First-principles data

Crystal	Symmetry	Case	Method	Distance from Se to its farthest first-shell neighbor [Å]	Lattice strain perpendicular to the (001) planes [%]
monoclinic Hg2Zn2Se3Te	Cm	+2.4% biaxial strain parallel to (001)	r2SCAN	2.712	-2.800